| Compound | Space group | Theory | Remark | Result |
|---|---|---|---|---|
| monoclinic Y4Se3STe2 | C2, monoclinic | vdW-DF3-opt1 | - | volume of the conventional unit cell 608.5 Å³; number of formula units Z 2 |
| tetragonal lanthanum manganese germanide (LaMnGe) | P4/nmm, tetragonal | BEEF-vdW | - | volume of the conventional unit cell (Z = 2) 129.7 Å³; volume per atom 21.62 Å³ |
| monoclinic barium zinc mercury oxide (Ba2ZnHgO4) | P2/m, monoclinic | SCAN+rVV10 | - | volume of the conventional unit cell 181.8 Å³; number of formula units Z 1 |
| orthorhombic Al2OSe2 | Imm2, orthorhombic | HSE | - | volume of the conventional unit cell 234.1 Å³; number of formula units Z 2 |
| tetragonal barium strontium hafnium oxide (BaSr2Hf3O9) | P4/mmm, tetragonal | HSE | - | volume of the conventional unit cell 212.5 Å³; number of atoms in the cell 15 |
| cubic silver copper oxide (AgCu3O2) | I4132, cubic | r²SCAN+U | - | volume of the conventional unit cell (48 atoms) 679.2 Å³ |
| rhombohedral In6GaAs6Sb | R3m, rhombohedral | r²SCAN | - | volume of the conventional unit cell (hexagonal axes) 1202 Å³; number of formula units Z 3 |
| tetragonal manganese chromium oxide (MnCr2O6) | P42/mnm, tetragonal | r²SCAN | - | volume of the conventional unit cell (Z = 2) 168.1 Å³ |
| monoclinic NaSbS2 | C2/c, monoclinic | r²SCAN+rVV10 | - | volume of the conventional unit cell (32 atoms) 735.4 Å³ |
| orthorhombic intermetallic TiWAl | Fmm2, orthorhombic | r²SCAN+SOC | - | volume of the conventional unit cell (Z = 12) 571.5 Å³ |
| triclinic C20H10F2N2O2 | P-1, triclinic | r²SCAN+rVV10 | - | volume of the conventional unit cell (Z = 1) 366.8 Å³ |
| orthorhombic Bi2S2BrCl | Pmn21, orthorhombic | PET-MAD-S 1.6+D3(BJ) (machine-learned potential) | - | volume of the conventional unit cell 319.2 Å³; number of atoms in the cell 12 |
| monoclinic ZrTiGe2N5 | P21/m, monoclinic | r²SCAN | - | volume of the conventional unit cell (Z = 2) 208.8 Å³ |
| RbSbB2O6 | Cc | r²SCAN | - | volume of the conventional unit cell 512.8 Å³; number of formula units Z 4; volume per atom 12.82 Å³ |
| trigonal AlBP2 | P3m1, trigonal | PET-MAD-S 1.6 (machine-learned potential) | - | volume of the conventional unit cell (4 atoms) 63.78 Å³; volume per atom 15.95 Å³ |
| zinc blende Si0.5Ge0.5 | - | rSCAN | - | volume of the conventional unit cell 171.2 Å³; number of atoms in the cell 8 |
| tetragonal intermetallic Pt8Li | I4/mmm, tetragonal | r²SCAN+SOC | - | volume of the conventional unit cell 266.8 Å³; number of formula units Z 2; volume per atom 14.82 Å³ |
| orthorhombic potassium mercury fluoride (KHg2F5) | Immm, orthorhombic | r²SCAN | - | volume of the conventional unit cell (Z = 2) 247.5 Å³; volume per atom 15.47 Å³ |
| orthorhombic intermetallic WIr2 | Cmcm, orthorhombic | r²SCAN | - | volume of the conventional unit cell 175.3 Å³; number of atoms in the cell 12 |
| hexagonal Ta2NbC2P | P63/mmc, hexagonal | r²SCAN | - | volume of the conventional unit cell 151.6 Å³; number of atoms in the cell 12 |
| rhombohedral MgGaAl2ZrN5 | R3m, rhombohedral | r²SCAN | - | volume of the conventional unit cell (hexagonal axes) 334.8 Å³; number of formula units Z 3 |
| monoclinic hafnium zirconium titanium oxide (HfZrTi2O8) | Cm, monoclinic | GGA-PBEsol | - | volume of the conventional unit cell 305.8 Å³; number of formula units Z 2; volume per atom 12.74 Å³ |
| BaMnNiSbAs | C2221 | r²SCAN | - | volume of the conventional unit cell (20 atoms) 471.8 Å³ |
| orthorhombic intermetallic FeAg2 | Pnma, orthorhombic | MACE-MPA-0 (machine-learned potential) | - | volume of the conventional unit cell 195.1 Å³; number of atoms in the cell 12; volume per atom 16.26 Å³ |
| rhombohedral Cr4Te3Se5 | R3, rhombohedral | GGA-PBEsol | - | volume of the conventional unit cell (hexagonal axes) 707.5 Å³; number of formula units Z 3 |
| tetragonal Yb2SO | P4/mmm, tetragonal | GGA-PBE | doubtful | volume of the conventional unit cell 72.39 Å³; number of formula units Z 1 |
| triclinic SrCaPd2CuGe3 | P1, triclinic | r²SCAN | - | volume of the conventional unit cell (16 atoms) 322.4 Å³ |
| VNi15Al4 | P4/mmm | r²SCAN | - | volume of the conventional unit cell 218.4 Å³; number of formula units Z 1 |
| orthorhombic intermetallic MgAl2 | Cmmm, orthorhombic | GGA-PBE | - | volume of the conventional unit cell (12 atoms) 219.6 Å³; volume per atom 18.30 Å³ |
| orthorhombic CuSnPAs | I212121, orthorhombic | PET-OMat-S (machine-learned potential) | - | volume of the conventional unit cell (16 atoms) 369.0 Å³ |
| ZrNb2MoSi4 | R-3m | PET-OMAD-S (machine-learned potential) | - | volume of the conventional unit cell (hexagonal axes, 24 atoms) 401.6 Å³ |
| monoclinic MoAsP | P2/c, monoclinic | r²SCAN | - | volume of the conventional unit cell 380.9 Å³; number of formula units Z 8; volume per atom 15.87 Å³ |